Sr5AgGa2 (space group I4/mcm) was studied in DFT-r2SCAN, where its unit cell volume (32 atoms) equals 1143 Å³ and its volume per atom equals 35.72 Å³.
Within PET-MAD-S 1.6 (machine-learned potential), CaBi (space group P4/mmm, no. 123) is found to have a unit cell volume (2 atoms) of 60.50 Å³.